Simulation summary

Rb2CuTaS4 in No. 70 was studied in r²SCAN and r²SCAN+rVV10, where its electronic permittivity equals 4.02, its ionic permittivity equals 2.44, its refractive index equals 2.00, its birefringence equals 0.355, its reflectance below the gap equals 0.112 and its electronic polarisability equals 26.3 Å³ per formula unit.
Within r²SCAN and r²SCAN+rVV10, Ca3AsP in No. 14 is found to have an electronic permittivity of 7.70, an ionic permittivity of 8.14, a refractive index of 2.77, a birefringence of 0.076, a reflectance below the gap of 0.221 and an electronic polarisability of 21.7 Å³ per formula unit.
Ag2Co3F8 in C2/m was studied in r²SCAN+U and HSE06, where its electronic permittivity equals 2.47, its ionic permittivity equals 4.19, its refractive index equals 1.57, its birefringence equals 0.034, its reflectance below the gap equals 0.049 and its electronic polarisability equals 14.3 Å³ per formula unit.
Mn3CrO8 in P63mc was studied in HSE06, where its electronic permittivity equals 7.37, its refractive index equals 2.72, its birefringence equals 0.283, its reflectance below the gap equals 0.213 and its electronic polarisability equals 19.7 Å³ per formula unit.
Within HSE06, Zn2MoO4(TeO3) in No. 4 is found to have an electronic permittivity of 3.60, a refractive index of 1.90, a birefringence of 0.063, a reflectance below the gap of 0.096 and an electronic polarisability of 17.3 Å³ per formula unit.
PtGeF6 in No. 12 was studied in HSE06, where its electronic permittivity equals 2.49, its refractive index equals 1.58, its birefringence equals 0.127, its reflectance below the gap equals 0.050 and its electronic polarisability equals 8.09 Å³ per formula unit.
C18H20CuN4O6 in No. 2 was studied in HSE06, where its electronic permittivity equals 2.81, its refractive index equals 1.68, its birefringence equals 0.366, its reflectance below the gap equals 0.064 and its electronic polarisability equals 40.8 Å³ per formula unit.
Sr2CeO4 in Pbam was studied in r²SCAN, where its electronic permittivity equals 4.08, its ionic permittivity equals 11.1, its refractive index equals 2.02, its birefringence equals 0.113, its reflectance below the gap equals 0.114 and its electronic polarisability equals 13.8 Å³ per formula unit.